Simulation summary

Al4 Ga3 Ti2 (C2/m)
functional: r²SCAN
plasma frequency: 3.30 eV
rms Fermi velocity: 4.10 ×10⁵ m/s
resistivity times mean free path: 19.9 ×10⁻¹⁶ Ω m²
lowest plasma frequency: 2.99 eV
highest plasma frequency: 3.78 eV
resistivity times mean free path along best axis: 16.4 ×10⁻¹⁶ Ω m²